Simulation summary

Sc4ZnIn3 (P4/mmm, no. 123) was studied in DFT-r2SCAN, where its cell volume equals 170.8 Å³, its number of atoms in the cell equals 8 and its volume per atom equals 21.35 Å³.
Within r2SCAN+rVV10, lead(II) telluride (R-3m, no. 166) is found to have a unit cell volume (hexagonal axes, 30 atoms) of 1034 Å³ and a volume per atom of 34.45 Å³.
NaAgHgO2 (I4mm, no. 107) was studied in MACE-MPA-0 (machine-learned potential), where its volume of the unit cell equals 164.7 Å³ and its number of formula units Z equals 2.
diindium pentatelluride(I) was studied in r2SCAN+D3(BJ), where its unit-cell volume (Z = 4) equals 986.9 Å³.
Within DFT-PBEsol, ordered In0.25Ga0.5Sc0.25N (P-42m, no. 111) is found to have a unit cell volume of 104.2 Å³ and a number of atoms in the cell of 8.
Ga2Al2AsSb3 (Fmm2) was studied in DFT-r2SCAN, where its volume of the unit cell equals 880.5 Å³, its number of formula units Z equals 4 and its volume per atom equals 27.52 Å³.
LuScNi12P7 (P-6) was studied in DFT-PBE, where its unit cell volume equals 253.3 Å³ and its number of atoms in the cell equals 21.
AlTa3 (Immm) was studied in DFT-PBEsol, where its unit cell volume equals 138.5 Å³ and its number of atoms in the cell equals 8.
WTiSe4 (Pmma, no. 51) was studied in GFN1-xTB (tight binding) (remark: doubtful: it relaxed to a cell whose proportions differ from the given one's by over 8%), where its cell volume equals 226.1 Å³, its number of atoms in the cell equals 12 and its volume per atom equals 18.84 Å³.
Within N12, CuGePAs (R3m, no. 160) is found to have a cell volume V (hexagonal axes, Z = 3) of 235.8 Å³ and a volume per atom of 19.65 Å³.
Within PET-MAD-S 1.6 (machine-learned potential), elemental silver is found to have a cell volume of 69.85 Å³ and a number of atoms in the cell of 4.
BaIn2O4 (P6322, no. 182) was studied in DFT-HSE06, where its unit cell volume equals 271.7 Å³ and its number of atoms in the cell equals 14.
Within DFT-r2SCAN, yttrium monocarbide (Cm, no. 8) is found to have a volume of the conventional unit cell (12 atoms) of 224.9 Å³.
Sn2Se3S (Fmm2, no. 42) was studied in BEEF-vdW, where its cell volume V equals 633.1 Å³, its number of formula units Z equals 4 and its volume per atom equals 26.38 Å³.
Within revPBE+D3, bismuth oxide iodate (Pca21, no. 29) is found to have a volume of the conventional unit cell of 359.0 Å³ and a number of formula units Z of 4.
Within DFT-r2SCAN, Ru5AlSi4 (P4/mmm, no. 123) is found to have a volume of the conventional unit cell (Z = 1) of 125.0 Å³.
Within r2SCAN+rVV10, 2H-TaS2 (P63/mmc) is found to have a unit cell volume of 117.0 Å³ and a number of atoms in the cell of 6.
dioptase (CuSiO3·H2O) was studied in vdW-DF2, where its unit cell volume (hexagonal axes) equals 1539 Å³, its number of formula units Z equals 18 and its volume per atom equals 10.69 Å³.
Within DFT (LDA), Ba2Co7As24 (R-3, no. 148) is found to have a unit cell volume (hexagonal axes) of 1667 Å³ and a number of atoms in the cell of 99.
potassium aluminium molybdate (P-3m1, no. 164) was studied in r2SCAN+rVV10, where its cell volume V equals 182.6 Å³ and its number of formula units Z equals 1.
CsSnSe3 (P-1, no. 2) was studied in DFT-PBEsol, where its volume of the unit cell (Z = 2) equals 347.9 Å³.
Within PW91, CoNi2Ge6 (I4/mmm, no. 139) is found to have a cell volume V of 283.1 Å³, a number of atoms in the cell of 18 and a volume per atom of 15.73 Å³.
bertrandite Be4Si2O7(OH)2 was studied in RPBE, where its volume of the conventional unit cell equals 651.4 Å³, its number of atoms in the cell equals 68 and its volume per atom equals 9.580 Å³.
Mg2SbAsSe6 (R3) was studied in PET-OMAD-S+D3(BJ) (machine-learned potential), where its unit cell volume (hexagonal axes, Z = 3) equals 697.2 Å³.
AmTiSiO5 (Cc, no. 9) was studied in r2SCAN+U, where its volume of the unit cell equals 389.1 Å³, its number of atoms in the cell equals 32 and its volume per atom equals 12.16 Å³.
Within AM05, atokite (Pd3Sn) is found to have a unit cell volume (Z = 1) of 62.48 Å³ and a volume per atom of 15.62 Å³.
Within DFT-r2SCAN, La2Ru3Pd4 (Fmmm, no. 69) is found to have a conventional cell volume of 660.1 Å³, a number of atoms in the cell of 36 and a volume per atom of 18.34 Å³.
Li9Fe3O2F14 (P-1, no. 2) was studied in r2SCAN+U, where its unit cell volume (Z = 1) equals 283.4 Å³.
Mn4Co5Ga (P4/mmm) was studied in DFT-r2SCAN, where its unit cell volume (10 atoms) equals 115.9 Å³.
Within DFT-r2SCAN, L21 PrAg2In (remark: not the ground state; doubtful: the run may have ended in a false, metastable or unconverged electronic or spin state) is found to have a unit cell volume (Z = 4) of 362.9 Å³.
B19′ NiTi was studied in DFT-PBEsol (remark: doubtful: it relaxed to a cell whose proportions differ from the given one's by over 8%), where its cell volume equals 53.14 Å³, its number of atoms in the cell equals 4 and its volume per atom equals 13.29 Å³.
La9In3O2 (P-3m1, no. 164) was studied in DFT-r2SCAN, where its unit cell volume equals 402.9 Å³ and its number of atoms in the cell equals 14.